Computed values

We ran GGA-PBEsol on Co7Sn3 intermetallic in C2/m and found that its mean Co-site bond distance (CN = 12) is 2.632 angstrom.